compound & space group & system & functional & remark & result \\
\hline
Ba2CuReO6 & R-3m & - & r2SCAN & - & r2SCAN-calculated gap in the absence of spin-orbit effects 0.81 eV \\
Ba6TeSe3S2 & C2/m & negative charge carriers (e⁻) & r2SCAN with spin–orbit coupling & - & max. power factor/τ (T = 300 K) 11 ×10¹⁰ W/(m K² s); max. power factor/τ (T = 600 K) 28 ×10¹⁰ W/(m K² s); max. power factor/τ (T = 900 K) 49 ×10¹⁰ W/(m K² s) \\
KF·2H2O & Pmc2_1 & - & r2SCAN & - & powder d_eff 0.14 pm/V; d_max for E(2ω) ∥ E(ω) 0.23 pm/V; nonlinear optical Miller delta δM 0.186 pm/V \\
K2IrH6 & Fm-3m & - & r2SCAN & - & mean atomic volume 15.2 Å³/atom \\
PbRhH2F8 & C2/m & - & HSE06 & - & theoretical band gap Eg 1.88 eV \\
V4Cr & R-3m & - & HSE06 & - & theoretical band gap Eg 0.00 eV \\
ZnB2CrO6 & R-3 & neutral Zn-on-Cr antisite, 40 atoms per supercell, pure elements as reference & HSE06 & doubtful: it includes the strain energy of another functional's geometry & formation energy 5.79 eV \\
RbThS2F & P2_1/m & - & r2SCAN+rVV10 shifted to the HSE06 gap & - & refractive index in the long-wavelength limit 2.00; electronic contribution to the dielectric constant 3.99; index of refraction at 589 nm 2.07; static electronic birefringence 0.249; 589 nm birefringence 0.296; constringence 18 \\
α-GeSe & Pnma & at 600 K & r2SCAN+rVV10 & - & lattice thermal conductivity along the a axis 0.70 W m-1 K-1; lattice contribution to the b-axis thermal conductivity 4.1 W m-1 K-1; lattice thermal conductivity along [001] 1.7 W m-1 K-1 \\
kesterite AgCuZnSnSe4 & - & - & r2SCAN+rVV10 & - & slope of Eg versus pressure 29.9 meV/GPa; theoretical volumetric deformation potential of the energy gap -1.86 eV; theoretical slope of the minimum direct gap vs. ln(V/V0) -1.86 eV; bulk modulus 62.1 GPa \\
Y2MgFeC(110) surface & P4/mmm & top layer MgFeC, then 2 Y and, on the other side, top layer 2 Y, then MgFeC & r2SCAN & - & surface energy γ̄ (mean of top and bottom surfaces) 1.33 J/m2; mean tensile surface stress τ (in-plane average) 0.8 N/m \\
chalcopyrite AgGaS2(101) surface & I-42d & top layer Ag, then S, from the bulk band edges & HSE06 & - & surface electron affinity χ 3.95 eV \\
Li5Pd6Ge & Cmmm & - & r2SCAN & - & mean atomic volume 13.1 Å³/atom \\
NpCr2Ge2 & Immm & - & r2SCAN & - & E_f -0.35 eV/atom \\
Mg3ZrTi2N6 & C2/m & N vacancy, site 8j at 0.25 0.17 0.27 & DD-RSH-CAM & further charges may be stable; By its imaginary polar vibration the perfect crystal would distort at 0 K, and these numbers are for the undistorted form & transition level ε(3+/2+) measured from the VBM 1.05 eV; transition level ε(3+/2+) measured down from the CBM 0.61 eV; transition level ε(2+/+) measured from the VBM 1.47 eV; transition level ε(2+/+) measured down from the CBM 0.19 eV; transition level ε(+/0) measured from the VBM 1.66 eV; transition level ε(+/0) measured down from the CBM 0.00 eV \\
MgAl2O4 & R3m & -2.4% uniaxial strain along [11-20] & HSE06 & - & theoretical band gap Eg 6.66 eV \\